B4Ba2O11Sc2 (C2/c), interstitial O by r²SCAN with HSE06 band edges (remark: further charges may be stable) => (0/2-) level relative to the valence band maximum 2.27 eV, (0/2-) level's depth below the conduction band minimum 3.05 eV
GeInTe3 (R-3), As substituting for Te by HSE06 hybrid DFT => (+/-) level relative to the valence band maximum 0.53 eV, (+/-) level's depth below the conduction band minimum 0.61 eV
Cu2HgSnTe2Se2 (C2), N on Se's site by r²SCAN+rVV10 with HSE06 band edges => (0/-) level relative to the valence band maximum 0.04 eV, (0/-) level's depth below the conduction band minimum 0.33 eV
Mg6SSe5 (C2/m), Br substituting for Se, site 4g at 0 0.33 0 by HSE06 hybrid DFT (remark: further charges may be stable) => (+/0) level relative to the valence band maximum 2.76 eV, (+/0) level's depth below the conduction band minimum 0.01 eV